Calculated properties

Q: What does RPBE give for tetragonal AgInO in No. 123?
A: The unit cell volume (3 atoms) is 56.99 Å³.

Task: estimate the HSE06 result for LiNbO3-type ZnGeO3 in R3c.
Answer: unit cell volume (hexagonal axes) 284.8 Å³ and number of atoms in the cell 30